With PET-OMat-S (machine-learned potential), we obtain for Ga5HfZr2 (#107) (remark: doubtful: the cell is unstable against strain in DFT) an elastic stiffness constant C44 of 13.21 GPa, a Poisson's ratio (Hill) of 0.400, a longitudinal sound velocity v_l (polycrystalline) of 4.027 km s⁻¹, a transverse wave speed c_T in a polycrystalline solid of 1.644 km s⁻¹ and a θ_D from the mean sound velocity of 210.6 K. Calculations on amorphous 42.4ZrO2–40TiO2–17.6Al2O3 (mol%) with r²SCAN with HSE06's shift (remark: a learned potential made the glass) yield a theoretical optical gap E_opt from Tauc extrapolation of 4.471 eV and a refractive index (633 nm) of 2.121. With GGA-PBEsol, we obtain for Fe3Ag3O4 (R-3m) (remark: not the ground state; without LO-TO splitting) an ω_max(Γ) of 586 cm-1. Calculations on CoFr2F5 (#47) with HSE yield a magnitude of the largest Co magnetic moment within atomic spheres of 3.18 Bohr magnetons and a magnitude of the largest F magnetic moment within atomic spheres of 0.12 Bohr magnetons. With r²SCAN shifted to the HSE06 gap, we obtain for NbScLaNaO6 (#12) an energy at which direct absorption first reaches 1 per micrometre of 4.93 eV, a theoretical onset energy in excess of the band gap E_g of 0.26 eV, an energy at which direct absorption first reaches 10 per micrometre of 5.40 eV, a direct optical absorption coefficient α at λ = 589 nm of 0.00 per μm and a limiting efficiency of a 0.5-micrometre-thick solar cell based on the direct absorption spectrum of 0.0 %. Calculations on C24H22CuN4O10S2 (#2) with HSE yield a magnitude of the largest Cu magnetic moment within atomic spheres of 0.76 Bohr magnetons. With r²SCAN, we obtain for a (10-14)-oriented calcite-type TiBO3 surface a γ_surf of 1.0 J/m². With r²SCAN+rVV10, we obtain for amorphous As37Ga23S40 (remark: a learned potential made the glass) a constant-volume specific heat (harmonic approximation, 500 K) of 0.426 J/(g K) and a constant-volume specific heat (harmonic approximation, 600 K) of 0.430 J/(g K). Calculations on the junction between Hg0.25Cd0.75Se0.0625Te0.9375 and CdMgTe (43.75% Cd) grown on CdTe(001) with HSE06 with spin–orbit coupling yield a conduction band offset of Cd0.4375Mg0.5625Te with respect to Hg0.25Cd0.75Se0.0625Te0.9375 of 0.918 eV, a valence band offset of Hg0.25Cd0.75Se0.0625Te0.9375 with respect to Cd0.4375Mg0.5625Te of 0.470 eV, a theoretical band gap of Hg0.25Cd0.75Se0.0625Te0.9375 of 0.751 eV and a theoretical band gap of Cd0.4375Mg0.5625Te of 2.139 eV. With r²SCAN with spin–orbit coupling, we obtain for Au2NaRb3As2 (#6) a valence-band spin-splitting energy of 4 meV, a VB spin-splitting coefficient α of 0.10 eV Å, an energy separation of the spin-split conduction bands of 16 meV and a conduction-band spin-splitting coefficient α of 0.60 eV Å. Calculations on Pd2FeTi (#123) with r²SCAN with spin–orbit coupling yield a palladium orbital moment m_orb for S ∥ c of 0.009 Bohr magnetons, an orbital moment of Ti for a-axis magnetisation of -0.011 Bohr magnetons and an orbital moment of Pd for a-axis magnetisation of 0.012 Bohr magnetons. With BEEF-vdW, we obtain for KHS (#11) a V/N of 25 Å^3/atom. Calculations on Zr3GeO8 (#121) (at T = 300 K) with r²SCAN yield a cubic anharmonic force as a percentage of the harmonic force at classical thermal displacements of 13, a Γ_4ph as a percentage of Γ_total for heat-carrying phonons of 8 and a coherence contribution to lattice thermal conductivity in percent of 11. Calculations on RhTmB4 (#55) with r²SCAN yield a bulk modulus K of 228 GPa. Calculations on Zn3Rh4Hf (#123) with r²SCAN yield a G-modulus of 83.8 GPa, an elastic modulus (E) of 220 GPa, a Poisson's ratio σ of 0.31, a volumetric mass density of 11.5 g cm⁻³, a bulk modulus of elasticity of 197 GPa and a universal elastic anisotropy (A_U) of 0.29. With r²SCAN+rVV10, we obtain for NbCu3Te3S (#160) a second-order elastic constant C11 of 85.7 GPa, a second-order elastic constant C12 of 27.8 GPa, a second-order elastic constant C13 of 20.8 GPa, a second-order elastic constant C33 of 62.8 GPa, a second-order elastic constant C44 of 25.0 GPa and a second-order elastic constant C14 of 2.1 GPa. Calculations on ZnCuLaP2 (#156) with r²SCAN yield a F_vib(50 K) of 33 meV atom⁻¹, a F_vib(100 K) of 29 meV atom⁻¹, a F_vib(200 K) of 10 meV atom⁻¹, a F_vib(298 K) of -19 meV atom⁻¹, a F_vib(600 K) of -150 meV atom⁻¹ and a F_vib(1000 K) of -384 meV atom⁻¹. With GGA-PBEsol, we obtain for Ru3Fe (#139) (remark: not the ground state) a longitudinal sound velocity v_l (polycrystalline) of 6.560 km s⁻¹, a transverse wave speed c_T in a polycrystalline solid of 3.837 km s⁻¹ and a θ_D from the mean sound velocity of 543.3 K. Calculations on CaSiGeO5 (C2/c) with GGA-PBEsol yield a static relative permittivity of 12. With r²SCAN+rVV10, we obtain for InBa11Sb2As7 (#45) a formation energy of -1.3 eV/atom. With r²SCAN, we obtain for RhPt3Ba2O12 (#166) a V/N of 14 Å^3/atom. With r²SCAN, we obtain for GaZnAu2 (#15) an interband imaginary permittivity ε″ at 0.5 eV of 108, an interband imaginary permittivity ε″ at 0.75 eV of 78, an interband imaginary permittivity ε″ at 1 eV of 57, an interband imaginary permittivity ε″ at 1.25 eV of 44, an interband imaginary permittivity ε″ at 1.5 eV of 34 and an interband imaginary permittivity ε″ at 2 eV of 22. With r²SCAN+rVV10 shifted to the HSE06 gap, we obtain for AgMnInTe3 (Cm) a theoretical onset energy in excess of the band gap E_g of 0.17 eV, an energy at which direct absorption first reaches 10 per micrometre of 2.11 eV, a direct optical absorption coefficient α at λ = 589 nm of 9.7 per μm and a limiting efficiency of a 0.5-micrometre-thick solar cell based on the direct absorption spectrum of 29.2 %. With r²SCAN, we obtain for CrSr3N3 (#63) an electron DOS effective mass of 1.3 m_0, a N_C (300 K) of 3.8e+19 per cm³, an energy separation to the next conduction band of the same spin of 0.32 eV, a m_h* of 3.8 m_0, a density of states effective mass of holes of 3.6 m_0 and a N_V (300 K) of 1.7e+20 per cm³.